First-principles data

NiTaNb2W4 (space group C2/m) (-1% biaxial strain in the (001) plane) was studied in r²SCAN, where its distance from tantalum to the furthest atom in its first coordination sphere equals 2.769 angstrom and its out-of-plane strain ε⊥ for the (001) orientation equals 0.962 %.